Simulation summary

GeInSbS4 [R3m] | rVV10 | volume of the unit cell (hexagonal axes, Z = 3) 493.9 Å³
K4PdSn4 [F-43m] | PBE | volume of the unit cell (36 atoms) 1210 Å³
InScN2 [P3m1] | LAK | volume of the unit cell (4 atoms) 61.87 Å³
Sc3Ir2Cu [P-3m1] | r²SCAN | volume of the unit cell 100.0 Å³ | number of atoms in the cell 6
Cs3Na2Ti8O18 [Cm] | r²SCAN | volume of the unit cell (Z = 2) 912.6 Å³
Pu(PO4)F [Pnma] | r²SCAN+U | volume of the unit cell (Z = 4) 378.0 Å³
NiCr5S8 [P-1] | r²SCAN | volume of the unit cell (14 atoms) 233.5 Å³
CsSb(CO3)F2 [P1] | r²SCAN | volume of the unit cell 150.5 Å³ | number of formula units Z 1 | volume per atom 18.81 Å³